Al4RuY [Pmma] by DFT-r2SCAN -> E_form -0.62 eV/atom
CuAl3As2Se2 [P-4m2] by DFT-r2SCAN -> modulus of rigidity (G) 37 GPa, E-modulus 95 GPa
Ta2NbB6 [P6/mmm] by DFT-r2SCAN -> PDOS(EF) of tantalum 5d orbitals per eV per atom of Ta 0.62, PDOS(EF) of niobium 4d orbitals per eV per atom of Nb 0.88, PDOS(EF) of boron 2p orbitals per eV per atom of B 0.13
UPbTe2O8 [P2_1/c] by r²SCAN+rVV10 shifted to the HSE06 gap -> refractive index n for 589 nm light polarised at 19° to the c axis 2.16, RI at 589 nm (along b) 2.26, index of refraction at 24° to the a-axis for a wavelength of 589 nm 2.29
a-Mo31W19Ti10B40 (at.%) by DFT-r2SCAN (remark: a learned potential made the glass; this method failed its lab check) -> thermal conductivity κ at 100 K 1.75 W/m-K, thermal conductivity κ at 150 K 2.53 W/m-K, thermal conductivity κ at 200 K 3.28 W/m-K, thermal conductivity κ at 250 K 4.01 W/m-K, thermal conductivity κ at 400 K 6.22 W/m-K, thermal conductivity κ at 500 K 7.71 W/m-K
Cu5Pt5Y2 [Pmmm] by DFT-r2SCAN -> colour parameter L* 82, CIE a* 0.00, color parameter b* 6, CIE 1976 a,b chroma 6
Mn5Cr3 [Cmmm] by DFT-r2SCAN -> magnetic moment per atom 0.17 μB/atom
Pm-3n Mo3Ge(100) on Pnma Ni2Si(001) by r²SCAN+rVV10 -> work of separation (WoS) 4.49 J/m2, d_min (film–substrate) 2.29 Å, Φ(Mo3Ge) − Φ(Ni2Si) -0.660 eV